First-principles data

Formula	Symmetry	Functional	Frequency of the lowest Γ-point optical mode (negative values denote imaginary frequencies) [cm⁻¹]
titanium digermanide	P6222, no. 180	HSE06	106.5